Simulation summary

Cd3Zn3S4Te2 [P3m1]; B3PW91; computed smallest direct gap: 1.679 eV
TlOBr [Pmmn], on the lattice of TlOCl; HSE06+D3(BJ); computed smallest direct gap: 1.873 eV
CsRb3K2As2 [P3m1], -2% uniaxial strain along [0001]; hybrid DFT (HSE06); computed smallest direct gap: 0.696 eV
CClN [Pmmn]; GW (G0W0@r2SCAN); computed smallest direct gap: 9.814 eV
CdHgSSe [P3m1], (11-20) surface, 6.3 Å film; DFT (r2SCAN); computed smallest direct gap: 1.852 eV
MgNa2SiSe4 [I-42m], on the lattice of MgAg2SiSe4; CAM-B3LYP; computed smallest direct gap: 5.854 eV
ordered Hg0.25Cd0.75S0.5Te0.5 [P3m1]; TASK; computed smallest direct gap: 0.898 eV
delafossite CuAlO2 [R-3m], -1% uniaxial strain along [0001]; hybrid DFT (HSE06); computed smallest direct gap: 4.024 eV; total energy per atom referenced to zero strain: 1.954 meV atom⁻¹; stress along the uniaxial loading direction (positive for tension): -5.631 GPa